## PbHfSi3O9 (P-6c2)
GGA-PBEsol results
conventional cell volume: 382.2 Å³
number of atoms in the cell: 28
volume per atom: 13.65 Å³

## Cd3Hg2S4Te (R3m, #160)
AM05 results
conventional cell volume (hexagonal axes, 30 atoms): 817.2 Å³
volume per atom: 27.24 Å³

## fluorite-type CoSi2 (Fm-3m, #225)
GFN1-xTB (tight binding) results
conventional cell volume: 164.2 Å³
number of formula units Z: 4

## MoNi3 (Pm-3n)
MS1 results
conventional cell volume (8 atoms): 93.34 Å³

## SrZn2Sb2 (P-3m1)
PET-OMAD-S (machine-learned potential) results
conventional cell volume (5 atoms): 131.7 Å³
volume per atom: 26.33 Å³

## Ca2TiSnO6 (calcium titanium tin oxide) (I4/m, #87)
GGA-PBE results
conventional cell volume: 247.5 Å³
number of atoms in the cell: 20

## magnesite (MgCO3) (R-3c, #167)
GGA-PBE results
conventional cell volume (hexagonal axes, Z = 6): 288.5 Å³

## CdZn4O5 (cadmium zinc oxide) (I4/mmm, #139)
MACE-MPA-0 (machine-learned potential) results
conventional cell volume: 219.4 Å³
number of formula units Z: 2